Simulation summary

CuAl [Cm] was studied in r2SCAN, where its plasma frequency equals 5.62 eV, its RMS Fermi velocity equals 8.43 ×10⁵ m/s, its product of resistivity and mean free path equals 14.6 ×10⁻¹⁶ Ω m², its ħω_p,min equals 5.58 eV, its maximum plasma frequency equals 5.67 eV and its product of resistivity and electron mean free path along the most favourable axis equals 13.6 ×10⁻¹⁶ Ω m².
Within r2SCAN, Y3Mg3PtCuAg [P-6] is found to have a mean Bader basin volume V_Bader of Y of 17.6 Å3, a mean Bader basin volume V_Bader of Mg of 9.0 Å3, a mean Bader basin volume V_Bader of Pt of 40.5 Å3, a mean Bader basin volume V_Bader of Cu of 40.0 Å3 and a mean Bader basin volume V_Bader of Ag of 38.5 Å3.
orthorhombic cadmium orthostannate (uniaxial [001] strain of +2.25%, laterally clamped) was studied in r2SCAN, where its strain energy E_s equals 5.400 meV per atom and its uniaxial stress (+ tensile, − compressive) equals 5.913 GPa.
Within r2SCAN, Ni6AlSb [P4/mmm] is found to have a plasma frequency of 1.71 eV, an RMS Fermi velocity of 1.35 ×10⁵ m/s, a product of resistivity and mean free path of 28.4 ×10⁻¹⁶ Ω m², a ħω_p,min of 1.21 eV, a maximum plasma frequency of 1.92 eV and a product of resistivity and electron mean free path along the most favourable axis of 23.4 ×10⁻¹⁶ Ω m².
TlBaFe2Cl8 [C2/m] was studied in r2SCAN+U+rVV10, where its μ_0M equals 0.30 T and its spin polarisation at the Fermi level equals -100 %.
Within r2SCAN, Sr2Pt6SiAs [R-3m] is found to have an electronic density of states N(E_F) with SO coupling of 0.36 per eV per atom.
HgGaAlSe4 [I-4] was studied in r2SCAN+rVV10, where its effective mass of holes in the a–b plane equals 1.1 m0 and its hole effective mass along c equals 0.96 m0.
Mn5B3 [I4/mcm] was studied in r2SCAN, for the best-conducting or the mean polarisation (remark: above a zero of ε1 at 0.62 eV that is too damped to count), where its lowest plasmon energy ħω_p (highest-conductivity or averaged polarization) equals 23.62 eV.
CsSrUCl6 [P-31c] was studied in r2SCAN+U, where its energy above hull (E_hull) equals 40 meV per atom and its volumetric mass density equals 3.11 g/cc.
Cs2Bi2ZnSe5 [Pnma] was studied in r2SCAN+rVV10, where its minimum zinc–selenium bond distance d_min equals 2.46 Å, its minimum bismuth–selenium bond distance d_min equals 2.77 Å and its minimum cesium–selenium bond distance d_min equals 3.51 Å.
Ni3CuGaGe3 [Pm] was studied in r2SCAN+rVV10, where its total magnetic moment per atom equals 0.0 Bohr magnetons per atom.
HgIn4P4S [R3m] was studied in PBEsol, where its lowest ω_opt(Γ) (< 0 if imaginary) equals 24.45 cm⁻¹.
ZrNiIr [Imma] was studied in r2SCAN, where its volumetric mass density equals 12.43 g/cc, its energy relative to competing phases equals 42 meV per atom, its cohesive energy (E_coh) equals 6.49 eV atom⁻¹ and its density of states at the Fermi level equals 1.05 per eV per atom.
Within optB88-vdW, Ag2TeI6 [R-3] (remark: doubtful) is found to have a m_e* of 0.99 m0.
Within r2SCAN, the interface between YNi3 and 4H-SiC(000-1) is found to have an interfacial energy γ of 1.06 J/m2.
Within r2SCAN and PBEsol+U, Ba2Mn2As2O [C2/m] is found to have a highest longitudinal-optic (LO) polar mode frequency of 527 cm⁻¹.